Calculated properties

At the r2SCAN+rVV10 level, SiGeNbOx glass (Si:Ge:Nb = 63:26:11) (remark: a learned potential made the glass) shows an average Z*(Ge) of 3.33 e, an average Z*(Nb) of 4.48 e, an average Z*(O) of -1.69 e and an average Z*(Si) of 3.37 e.

According to r2SCAN+rVV10, SiLaAlOx glass (Si:La:Al = 60:24:16) (remark: a learned potential made the glass) has an average Z*(Al) of 2.74 e, an average Z*(La) of 3.88 e, an average Z*(O) of -1.84 e and an average Z*(Si) of 3.22 e.

At the r2SCAN+rVV10 level, TaTiGeNbOx glass (Ta:Ti:Ge:Nb = 52:21:20:7) (remark: a learned potential made the glass) shows an average Z*(Ge) of 4.02 e, an average Z*(Nb) of 5.87 e, an average Z*(O) of -2.38 e, an average Z*(Ta) of 6.08 e and an average Z*(Ti) of 5.05 e.

According to r2SCAN+rVV10, Hf-Al-O-N glass (cation ratio Hf:Al = 51:49, N/(N+O) = 0.12) (remark: a learned potential made the glass) has an average Z*(Al) of 2.94 e, an average Z*(Hf) of 4.82 e, an average Z*(N) of -2.81 e and an average Z*(O) of -2.29 e.

At the r2SCAN+rVV10 level, AlTaZrSiOx glass (Al:Ta:Zr:Si = 40:37:18:5) (remark: a learned potential made the glass) shows an average Z*(Al) of 3.08 e, an average Z*(O) of -2.20 e, an average Z*(Si) of 3.63 e, an average Z*(Ta) of 5.54 e and an average Z*(Zr) of 5.00 e.

At the r2SCAN+rVV10 level, amorphous Sn73Ga17In10 oxide (remark: a learned potential made the glass) shows an average Z*(Ga) of 3.12 e, an average Z*(In) of 3.37 e, an average Z*(O) of -2.06 e and an average Z*(Sn) of 4.06 e.